Calculated properties

Task: estimate the r2SCAN+rVV10 result for La4SbP3 (space group Pmmm).
Answer: occupied Sb 5p band center relative to the Fermi level -1.50 eV, P 3p orbital occupancy per atom 4.0 and occupied P 3p band center relative to the Fermi level -1.60 eV

Q: What does r2SCAN+rVV10 give for Ga2CrTe4 (space group P-3m1)?
A: The occupied Te 5s band center relative to the Fermi level is -12.20 eV, the Te 5p orbital occupancy per atom is 4.3 and the occupied Te 5p band center relative to the Fermi level is -3.73 eV.

Task: estimate the DFT (r2SCAN) result for Chevrel phase LuMo6S8.
Answer: occupied S 3p band center relative to the Fermi level -3.97 eV

Q: What does DFT (r2SCAN) give for U3MnSb5 (space group P6_3/mcm)?
A: The occupied Sb 5s band center relative to the Fermi level is -9.48 eV, the Sb 5p orbital occupancy per atom is 3.4 and the occupied Sb 5p band center relative to the Fermi level is -2.81 eV.

Task: estimate the DFT (r2SCAN) result for KNiUS4 (space group P2_1/m).
Answer: occupied U 5f band center relative to the Fermi level -0.93 eV, S 3p orbital occupancy per atom 4.5 and occupied S 3p band center relative to the Fermi level -3.04 eV

Task: estimate the DFT (r2SCAN) result for Sc2Zr4C3S3 (space group C2/c).
Answer: occupied S 3p band center relative to the Fermi level -4.72 eV

Q: What does DFT (r2SCAN) give for BaLa5S8 (space group I-4)?
A: The occupied S 3p band center relative to the Fermi level is -4.41 eV.

Task: estimate the r2SCAN+rVV10 result for Sn3AsTeS (space group P2_1/m).
Answer: occupied As 4p band center relative to the Fermi level -3.02 eV, Te 5s orbital occupancy per atom 1.8, occupied Te 5s band center relative to the Fermi level -11.41 eV, Te 5p orbital occupancy per atom 4.3, occupied Te 5p band center relative to the Fermi level -2.95 eV and S 3p orbital occupancy per atom 4.6

Task: estimate the DFT (r2SCAN) result for EuMo6S8 (space group R-3).
Answer: occupied S 3p band center relative to the Fermi level -3.79 eV

Q: What does r2SCAN+rVV10 give for Y2ZrTe4 (space group C2/m)?
A: The occupied Te 5p band center relative to the Fermi level is -3.50 eV.

Q: What does r2SCAN+rVV10 give for La6GeAs2Te3 (space group C2/m)?
A: The occupied Ge 4p band center relative to the Fermi level is -1.35 eV, the As 4s orbital occupancy per atom is 1.5, the occupied As 4s band center relative to the Fermi level is -10.52 eV, the As 4p orbital occupancy per atom is 3.8, the occupied As 4p band center relative to the Fermi level is -2.54 eV and the Te 5s orbital occupancy per atom is 1.6.

Q: What does r2SCAN+rVV10 give for In2Bi (space group P6_3/mmc)?
A: The occupied Bi 6p band center relative to the Fermi level is -2.77 eV.

Task: estimate the r2SCAN+rVV10 result for LaSn2Bi2 (space group Cmcm).
Answer: occupied Sn 5p band center relative to the Fermi level -3.08 eV, Bi 6s orbital occupancy per atom 1.7, occupied Bi 6s band center relative to the Fermi level -10.88 eV, Bi 6p orbital occupancy per atom 3.2 and occupied Bi 6p band center relative to the Fermi level -2.55 eV

Task: estimate the DFT (r2SCAN) result for GeVS2 (space group P6_3/mmc).
Answer: occupied S 3p band center relative to the Fermi level -4.01 eV

Q: What does r2SCAN+rVV10 give for SrAgPb2Cl8 (space group P2/m)?
A: The occupied Cl 3p band center relative to the Fermi level is -2.22 eV.